Computed values

When RaPbSe2 (Pmm2) is calculated with r2SCAN shifted to the HSE06 gap + spin-orbit coupling, the calculated absorption onset relative to the band gap is 0.14 eV, the direct absorption onset at α = 10 μm⁻¹ is 1.84 eV, the α at 589 nm (direct transitions only) is 21 per μm and the η_max of an ideal 0.5 μm thick solar cell (direct transitions only) is 27.4 %.
When AcScIrO6 (P312) is calculated with r2SCAN shifted to the HSE06 gap, the calculated absorption onset relative to the band gap is 0.08 eV, the direct absorption onset at α = 10 μm⁻¹ is 2.35 eV, the α at 589 nm (direct transitions only) is 0.00 per μm and the η_max of an ideal 0.5 μm thick solar cell (direct transitions only) is 16.9 %.
We ran r2SCAN+rVV10 shifted to the HSE06 gap on ordered CaTe0.8S0.2 (Immm) and found that its calculated absorption onset relative to the band gap is 1.04 eV, its direct absorption onset at α = 10 μm⁻¹ is 3.48 eV, its α at 589 nm (direct transitions only) is 0.00 per μm and its η_max of an ideal 0.5 μm thick solar cell (direct transitions only) is 2.0 %.
When C12H16Br4CuN2 (P-1) is calculated with r2SCAN+rVV10 shifted to the HSE06 gap, the calculated absorption onset relative to the band gap is 0.02 eV, the direct absorption onset at α = 10 μm⁻¹ is 2.92 eV, the α at 589 nm (direct transitions only) is 0.00 per μm and the η_max of an ideal 0.5 μm thick solar cell (direct transitions only) is 11.6 %.
We ran r2SCAN+rVV10 shifted to the HSE06 gap on Ba4PuS6 (R-3c) and found that its calculated absorption onset relative to the band gap is 0.33 eV, its direct absorption onset at α = 10 μm⁻¹ is 3.04 eV, its α at 589 nm (direct transitions only) is 0.00 per μm and its η_max of an ideal 0.5 μm thick solar cell (direct transitions only) is 11.4 %.
We ran r2SCAN+rVV10 shifted to the HSE06 gap on Sb2TeS2 (R-3m) and found that its calculated absorption onset relative to the band gap is 0.10 eV, its direct absorption onset at α = 10 μm⁻¹ is 1.58 eV, its α at 589 nm (direct transitions only) is 61 per μm and its η_max of an ideal 0.5 μm thick solar cell (direct transitions only) is 29.5 %.
We ran r2SCAN+U+rVV10 shifted to the HSE06 gap on Tl2CrCl5 (P4/mmm) and found that its calculated absorption onset relative to the band gap is 0.68 eV, its direct absorption onset at α = 10 μm⁻¹ is 3.86 eV, its α at 589 nm (direct transitions only) is 0.00 per μm and its η_max of an ideal 0.5 μm thick solar cell (direct transitions only) is 2.9 %.
When V4O3F9 (P1) is calculated with r2SCAN+U shifted to the HSE06 gap, the calculated absorption onset relative to the band gap is 0.41 eV, the direct absorption onset at α = 10 μm⁻¹ is 2.98 eV, the α at 589 nm (direct transitions only) is 0.00 per μm and the η_max of an ideal 0.5 μm thick solar cell (direct transitions only) is 9.7 %.
When Ce3AlS6 (Cmc21) is calculated with r2SCAN shifted to the HSE06 gap, the calculated absorption onset relative to the band gap is 0.01 eV, the direct absorption onset at α = 10 μm⁻¹ is 4.77 eV, the α at 589 nm (direct transitions only) is 0.00 per μm and the η_max of an ideal 0.5 μm thick solar cell (direct transitions only) is 7.2 %.
When BiScMoO6 (P-31c) is calculated with r2SCAN shifted to the HSE06 gap, the calculated absorption onset relative to the band gap is 0.68 eV, the direct absorption onset at α = 10 μm⁻¹ is 2.95 eV, the α at 589 nm (direct transitions only) is 0.00 per μm and the η_max of an ideal 0.5 μm thick solar cell (direct transitions only) is 9.9 %.
We ran r2SCAN+rVV10 shifted to the HSE06 gap on KCe2Ag3S6 (C2/m) and found that its calculated absorption onset relative to the band gap is 0.24 eV, its direct absorption onset at α = 10 μm⁻¹ is 1.72 eV, its α at 589 nm (direct transitions only) is 23 per μm and its η_max of an ideal 0.5 μm thick solar cell (direct transitions only) is 26.0 %.
When Sr8Bi4OF2 (I4/mmm) is calculated with r2SCAN+rVV10 shifted to the HSE06 gap, the calculated absorption onset relative to the band gap is 0.14 eV, the direct absorption onset at α = 10 μm⁻¹ is 2.27 eV, the α at 589 nm (direct transitions only) is 8.0 per μm and the η_max of an ideal 0.5 μm thick solar cell (direct transitions only) is 28.0 %.
When CsNaFeO3 (Cmcm) is calculated with r2SCAN+U shifted to the HSE06 gap, the calculated absorption onset relative to the band gap is 0.00 eV, the direct absorption onset at α = 10 μm⁻¹ is 2.17 eV and the η_max of an ideal 0.5 μm thick solar cell (direct transitions only) is 27.5 %.
We ran r2SCAN shifted to the HSE06 gap on Nd3NiGaSe7 (P63) (remark: 4f levels left out) and found that its calculated absorption onset relative to the band gap is 0.12 eV, its direct absorption onset at α = 10 μm⁻¹ is 2.48 eV, its α at 589 nm (direct transitions only) is 0.00 per μm and its η_max of an ideal 0.5 μm thick solar cell (direct transitions only) is 13.8 %.
We ran r2SCAN+rVV10 shifted to the HSE06 gap on Cs2Sr2AsP (P4mm) and found that its calculated absorption onset relative to the band gap is 0.30 eV, its direct absorption onset at α = 10 μm⁻¹ is 2.61 eV, its α at 589 nm (direct transitions only) is 0.72 per μm and its η_max of an ideal 0.5 μm thick solar cell (direct transitions only) is 16.1 %.
We ran r2SCAN shifted to the HSE06 gap + spin-orbit coupling on Pb2(Se2)(SeH)2 (P1) and found that its calculated absorption onset relative to the band gap is 0.20 eV, its direct absorption onset at α = 10 μm⁻¹ is 1.92 eV, its α at 589 nm (direct transitions only) is 20 per μm and its η_max of an ideal 0.5 μm thick solar cell (direct transitions only) is 27.3 %.